DFT results

Within r²SCAN+DMFT at 600 K, Nb₂VN₃ (P-6m2) (double counting: following, bands: r2scan, kelvin: 600) is found to have a magnetic-ion share of the DMFT DOS at the gap edge where that share is smaller (0 if gapless or if a wide band sets the gap) of 0.00 %.
Within r²SCAN+DMFT at 600 K with a fixed double counting, Hf₂TiC₃ (P-3m1) is found to have a magnetic-ion share of the DMFT DOS at the gap edge where that share is smaller (0 if gapless or if a wide band sets the gap) of 0.00 %.
Within PBEsol+DMFT at 600 K, Sr₁₀MnRu₄O₂₀ (I4/mmm) is found to have a magnetic-ion share of the DMFT DOS at the gap edge where that share is smaller (0 if gapless or if a wide band sets the gap) of 0.00 %.
LiMn₂F₇ (C2/c) was studied in r²SCAN+DMFT at 600 K, where its magnetic-ion share of the DMFT DOS at the gap edge where that share is smaller (0 if gapless or if a wide band sets the gap) equals 82 %.
DyFe6GaGe5 (P-6m2) (double counting: fixed, bands: r2scan, kelvin: 600) was studied in r²SCAN+DMFT at 600 K with a fixed double counting (remark: 4f levels left out), where its magnetic-ion share of the DMFT DOS at the gap edge where that share is smaller (0 if gapless or if a wide band sets the gap) equals 0.00 %.
Ba₂MoTcO₆ (Fm-3m) (double counting: fixed, bands: r2scan, kelvin: 600) was studied in r²SCAN+DMFT at 600 K with a fixed double counting, where its magnetic-ion share of the DMFT DOS at the gap edge where that share is smaller (0 if gapless or if a wide band sets the gap) equals 0.00 %.
MnFe4Al3 (P4/mmm) was studied in r²SCAN+DMFT at 600 K with a fixed double counting, where its magnetic-ion share of the DMFT DOS at the gap edge where that share is smaller (0 if gapless or if a wide band sets the gap) equals 0.00 %.
Within PBEsol+DMFT at 600 K with a fixed double counting, Co2Rh3Ge3 (Pbam) (double counting: fixed, kelvin: 600) is found to have a magnetic-ion share of the DMFT DOS at the gap edge where that share is smaller (0 if gapless or if a wide band sets the gap) of 0.00 %.
Within PBEsol+DMFT at 600 K with a fixed double counting, Ca₃La₁₂Ni₅N₁₅ (P2) (double counting: fixed, bands: pbesol, kelvin: 600) is found to have a magnetic-ion share of the DMFT DOS at the gap edge where that share is smaller (0 if gapless or if a wide band sets the gap) of 0.00 %.
NbFe₄Al₈ (I4/mmm) (j: 0.4, double counting: fixed, bands: pbesol, kelvin: 600) was studied in PBEsol+DMFT at 600 K with J = 0.4 eV and a fixed double counting, where its magnetic-ion share of the DMFT DOS at the gap edge where that share is smaller (0 if gapless or if a wide band sets the gap) equals 0.00 %.
Co₃Ga₂Ge (Cmmm) was studied in PBEsol+DMFT at 600 K with a fixed double counting, where its magnetic-ion share of the DMFT DOS at the gap edge where that share is smaller (0 if gapless or if a wide band sets the gap) equals 0.00 %.
Within r²SCAN+DMFT at 600 K with a fixed double counting, TiNi₂ (I4/mmm) is found to have a magnetic-ion share of the DMFT DOS at the gap edge where that share is smaller (0 if gapless or if a wide band sets the gap) of 0.00 %.
Within PBEsol+DMFT at 600 K with a fixed double counting, La₄CoFeTi₂Ge₂N₆ (P-4m2) (double counting: fixed, bands: pbesol, kelvin: 600) is found to have a magnetic-ion share of the DMFT DOS at the gap edge where that share is smaller (0 if gapless or if a wide band sets the gap) of 0.00 %.
olivine-type Mn₂SiS₄ was studied in r²SCAN+DMFT at 600 K, where its magnetic-ion share of the DMFT DOS at the gap edge where that share is smaller (0 if gapless or if a wide band sets the gap) equals 39 %.
NbMn2 (I4/mmm) (double counting: fixed, bands: r2scan, kelvin: 600) was studied in r²SCAN+DMFT at 600 K with a fixed double counting, where its magnetic-ion share of the DMFT DOS at the gap edge where that share is smaller (0 if gapless or if a wide band sets the gap) equals 0.00 %.
Co4B2H (I-42m) (double counting: fixed, kelvin: 600) was studied in PBEsol+DMFT at 600 K with a fixed double counting, where its magnetic-ion share of the DMFT DOS at the gap edge where that share is smaller (0 if gapless or if a wide band sets the gap) equals 0.00 %.
Within r²SCAN+DMFT at 600 K with a fixed double counting, Ru₂WO₆ (P-42₁m) (double counting: fixed, bands: r2scan, kelvin: 600) is found to have a magnetic-ion share of the DMFT DOS at the gap edge where that share is smaller (0 if gapless or if a wide band sets the gap) of 0.00 %.
Within r²SCAN+DMFT at 600 K with a fixed double counting, Ti3SnO (Pm-3m) (double counting: fixed, bands: r2scan, kelvin: 600) is found to have a magnetic-ion share of the DMFT DOS at the gap edge where that share is smaller (0 if gapless or if a wide band sets the gap) of 0.00 %.
Within r²SCAN+DMFT at 600 K, VSe (P6₃/mmc) (double counting: following, bands: r2scan, kelvin: 600) is found to have a magnetic-ion share of the DMFT DOS at the gap edge where that share is smaller (0 if gapless or if a wide band sets the gap) of 86 %.
Ti₃NbC₄ (Pm-3m) was studied in PBEsol+DMFT at 600 K with a fixed double counting, where its magnetic-ion share of the DMFT DOS at the gap edge where that share is smaller (0 if gapless or if a wide band sets the gap) equals 0.00 %.
VC₇S₂ (P3) (double counting: fixed, bands: r2scan, kelvin: 600) was studied in r²SCAN+DMFT at 600 K with a fixed double counting, where its magnetic-ion share of the DMFT DOS at the gap edge where that share is smaller (0 if gapless or if a wide band sets the gap) equals 0.00 %.
Nb₄Mn₂Ge (P6/mmm) (double counting: fixed, bands: r2scan, kelvin: 600) was studied in r²SCAN+DMFT at 600 K with a fixed double counting, where its magnetic-ion share of the DMFT DOS at the gap edge where that share is smaller (0 if gapless or if a wide band sets the gap) equals 0.00 %.
ZrTaN₃ (Ibca) (double counting: following, bands: r2scan, kelvin: 600) was studied in r²SCAN+DMFT at 600 K, where its magnetic-ion share of the DMFT DOS at the gap edge where that share is smaller (0 if gapless or if a wide band sets the gap) equals 0.00 %.
Within PBEsol+DMFT at 600 K with a fixed double counting, FeNiIr₂ (I-4m2) (double counting: fixed, bands: pbesol, kelvin: 600) is found to have a magnetic-ion share of the DMFT DOS at the gap edge where that share is smaller (0 if gapless or if a wide band sets the gap) of 0.00 %.